Computed values

DFT (PBEsol) predicts that Cd2Zn4STe2Se3 (space group Cm) has a unit-cell volume (Z = 2) of 612.5 Å³.
PET-OMat-S (machine-learned potential) predicts that GaAlAs2 (space group #5) has a cell volume of 568.3 Å³ and a number of formula units Z of 6.
PET-OMat-S (machine-learned potential) predicts that Zr6AlAs2 (space group #189) has a unit cell volume of 184.0 Å³ and a number of atoms in the cell of 9.
HSE06+D3 predicts that Re2P (space group Pnma) has a unit cell volume of 156.4 Å³ and a number of formula units Z of 4.
DFT-LDA predicts that vacancy-ordered double perovskite Cs2TeI6 has a volume of the unit cell of 1462 Å³ and a number of formula units Z of 4.
r2SCAN meta-GGA gives Ca2Ir2Be (space group #15) a conventional cell volume of 382.4 Å³ and a number of formula units Z of 4.
HSEsol gives Cu2SnSeS2 (space group #9) a volume of the conventional unit cell of 493.7 Å³ and a number of atoms in the cell of 24.
r2SCAN meta-GGA gives CaSc2O3 (space group P-3m1) a cell volume V (Z = 1) of 70.50 Å³ and a volume per atom of 11.75 Å³.
r2SCAN meta-GGA predicts that Sc2C3N6 (space group C2/m) has a conventional cell volume of 241.7 Å³ and a number of atoms in the cell of 22.
r2SCAN meta-GGA gives Zr5Sb3Se (space group #193) a volume of the unit cell of 387.7 Å³, a number of formula units Z of 2 and a volume per atom of 21.54 Å³.
PBEsol+D3(BJ) gives InAlPAs (space group R3m) a unit cell volume (hexagonal axes, 12 atoms) of 281.0 Å³.
HSE06 hybrid DFT gives ZnSiSb2 (space group Pna21) a unit cell volume (16 atoms) of 441.4 Å³ and a volume per atom of 27.59 Å³.
LAK predicts that SrNbPSe2 (space group P4/mmm) has a unit-cell volume (5 atoms) of 130.5 Å³ and a volume per atom of 26.10 Å³.
r2SCAN meta-GGA predicts that FeNiSi (space group #62) has a unit-cell volume of 136.7 Å³, a number of atoms in the cell of 12 and a volume per atom of 11.39 Å³.
r2SCAN meta-GGA gives LaHfRh (space group #129) a unit-cell volume (Z = 2) of 145.7 Å³.
revTPSS gives ZrCo2Si2 (space group I4/mmm) a cell volume V of 131.3 Å³, a number of formula units Z of 2 and a volume per atom of 13.13 Å³.
vdW-DF3-opt2 predicts that 1T-Ta2CS2 (space group P-3m1) has a conventional cell volume of 79.30 Å³, a number of atoms in the cell of 5 and a volume per atom of 15.86 Å³.
HSE06 hybrid DFT predicts that CaMg2Zn3 (space group #123) has a volume of the conventional unit cell of 121.6 Å³ and a number of formula units Z of 1.
PET-MAD-S 1.6 (machine-learned potential) predicts that Na4AuI2Cl (space group P-1) has a unit cell volume (16 atoms) of 460.0 Å³.
r2SCAN meta-GGA gives LuCo3B2 (space group #191) a cell volume (Z = 1) of 62.35 Å³.
PBE+D3(BJ) gives PdTeSe (space group P3m1) a unit cell volume (9 atoms) of 193.2 Å³.
r2SCAN+rVV10 gives AgZn2InTe4 (space group #121) a cell volume V of 490.9 Å³ and a number of atoms in the cell of 16.
r2SCAN meta-GGA predicts that rock-salt YTe (space group Fm-3m) has a conventional cell volume of 234.3 Å³, a number of formula units Z of 4 and a volume per atom of 29.29 Å³.
r2SCAN meta-GGA predicts that NaTiO(BO3) (space group P-6c2) has a volume of the unit cell of 160.3 Å³, a number of atoms in the cell of 14 and a volume per atom of 11.45 Å³.
PBE+D3(BJ) gives 1T-SnSSe a cell volume V of 72.09 Å³ and a number of formula units Z of 1.
r2SCAN meta-GGA gives HfRuFeAl (space group #216) a conventional cell volume of 231.2 Å³, a number of formula units Z of 4 and a volume per atom of 14.45 Å³.
CHGNet 0.3.0 (machine-learned potential) predicts that CoCd5O6 (space group #156) has a volume of the conventional unit cell of 195.0 Å³ and a number of atoms in the cell of 12.
r2SCAN+rVV10 predicts that Eu2AsSe (space group #123) has a conventional cell volume (4 atoms) of 110.0 Å³ and a volume per atom of 27.51 Å³.
r2SCAN meta-GGA gives Y3Ag3Ge2Si (space group P-62m) a unit cell volume (Z = 1) of 183.5 Å³ and a volume per atom of 20.39 Å³.
r2SCAN meta-GGA predicts that NaMg2InF8 (space group Cmmm) has a volume of the conventional unit cell of 297.1 Å³ and a number of formula units Z of 2.
DFT (PBEsol) gives Cs2PbGeIBr5 (space group #107) a unit cell volume of 753.7 Å³, a number of formula units Z of 2 and a volume per atom of 37.69 Å³.
PET-OMat-S (machine-learned potential) gives NbNi2Cu (space group Pmmn) a unit-cell volume (Z = 2) of 101.7 Å³.